Calculated properties

DFT-r2SCAN gives Pt₅CrP in No. 123 (AFM, alternating (100) planes) a volume of 15.1 Å^3/atom.